Simulation summary

| Compound | Symmetry | Case | Method | Theoretical bandgap energy [eV] |
|---|---|---|---|---|
| CuHg2AlS4 | I-4 | - | DD-r2SCANH with spin-orbit coupling | 1.2 |
| Mg0.891Pb0.109S | Fm-3m | substitutionally disordered alloy | DFT-HSE06 | 3.2 |